Simulation summary

When RhIrZn2 (Fm-3m) is calculated with r²SCAN, the ωp is 7.57 eV, the Fermi velocity vF (rms) is 7.21 ×10⁵ m/s and the ρ0 × λ is 7.00 ×10⁻¹⁶ Ω m².